Within HSE, HfNaCsS3 in Cmcm is found to have a theoretical min. direct gap of 2.98 eV, a theoretical band gap with SOC of 2.93 eV and a theoretical direct band gap with SOC of 2.98 eV.